Within r²SCAN+rVV10, Sr(SH)Cl in C2/m is found to have a hole effective mass along the b axis of 1.9 mₑ and a hole effective mass along a of 9.4 mₑ.